Simulation summary

compound; space group; case; method; remark; work function [eV]
orthorhombic magnesium manganese silicide (Mg3Mn4Si4); Immm; (011) surface; r2SCAN meta-GGA; -; 3.82
tetragonal manganese nickel germanide (MnNi6Ge); P4/mmm; (201) surface, MnNi6Ge termination above MnNi6Ge; r2SCAN meta-GGA; -; 4.74
(010) triclinic intermetallic Ni7PdSn8 surface; P-1; no spin; r2SCAN meta-GGA; -; 4.41
Ta2AlC MAX phase; P63/mmc; (10-10) surface, ending in half a plane of C over Ta2Al; r2SCAN meta-GGA; -; 4.68
orthorhombic lanthanum nickel silicide (LaNi4Si); Cmmm; (131) surface, no spin; DFT-LDA; -; 4.04
intermetallic CaZn2Al2; -; (100) surface slab, about 8 Å thick, with Si for the outermost Al; HSE06 hybrid DFT; doubtful; 3.95
VPt8; I4/mmm; (110) surface; r2SCAN meta-GGA; -; 5.44
monoclinic iron niobium telluride (FeNbTe2); P2_1/c; (100) surface; r2SCAN+rVV10; -; 4.50
orthorhombic iron gallium germanide (Fe14GaGe); Cmmm; (110) surface, Fe3Ga termination above 4 Fe; r2SCAN meta-GGA; -; 4.22
Ni8Ru; I4/mmm; (411) surface; r2SCAN meta-GGA; -; 4.66
SrPdSi; P213; (100) surface; r2SCAN meta-GGA; -; 3.22
(0001) trigonal intermetallic Pt8Zn surface; P-3m1; -; r2SCAN meta-GGA; -; 5.60
(010) monoclinic intermetallic Sr2ZnAl3 surface; Cm; 11.7 Å film; OFR2; -; 3.26
tetragonal barium rhodium gallium germanide (BaRh2GaGe); I4mm; (001) surface, a half-occupied layer of Ba termination above Ge; r2SCAN meta-GGA; -; 1.37
(10-11) rhombohedral intermetallic ThSc2Co9 surface; R-3m; -; r2SCAN meta-GGA; -; 3.13
AgGe2As3; Cc; (001) surface, ending in AgGe2 over 3 As; r2SCAN meta-GGA; -; 4.37
hafnium niobium germanide (HfNb2Ge); -; (001) surface slab, about 8 Å thick (on the ordered crystal's own axes), with Zr for the outermost Nb; r2SCAN meta-GGA; -; 4.00
rhombohedral yttrium cobalt boride (YCo12B6); R-3m; (02-21) surface, 2 Co termination above Co2B; r2SCAN meta-GGA; -; 4.81
(311) L12 Pd3Sn surface; -; 6.0 Å film; EV93; -; 3.89
(111) cubic intermetallic Nb6RhAu surface; Pm-3; -; r2SCAN meta-GGA; -; 3.86
(10-12) TiP-type AsHf surface; P6_3/mmc; -; r2SCAN meta-GGA; -; 3.54
(01-15) rhombohedral BS3Sc4 surface; R-3m; -; DFT-LDA; -; 3.01
(210) tetragonal intermetallic Ta2MoIr surface; P4_2/mmc; -; r2SCAN meta-GGA; -; 4.38
monoclinic hafnium zirconium nitride (HfZr4N); C2/c; (10-1) surface; r2SCAN meta-GGA; -; 3.21